Calculated properties

## CsGe8H [P21/m, No. 11]
DFT (r2SCAN) results
total magnetic moment per atom: 0.00 μ_B/atom

## C2NbTa [P4/nmm, No. 129]
DFT (r2SCAN) results
total magnetic moment per atom: 0.00 μ_B/atom

## FeIr2Rh [I-4m2, No. 119], 6 GPa
DFT (r2SCAN) results
total magnetic moment per atom: 0.90 μ_B/atom

## Cu10Mn2Fe3Sn5S20 [I222]
DFT (r2SCAN) results
total magnetic moment per atom: 0.00 μ_B/atom